Calculated properties

compound & symmetry & system & functional & result \\
\hline
AcF8LaLi2 & I-4 & - & HSE06 & calculated direct band gap 9.55 eV; calculated electronic band gap Eg with SOC included 9.40 eV; calculated lowest direct energy gap with spin–orbit effects 9.40 eV \\
alpha-N4Si3 & - & Zn interstitial (Zn_i) & HSE06 & full width at half maximum of the emission band at 300 K for electron capture at charge +2 0.67 eV \\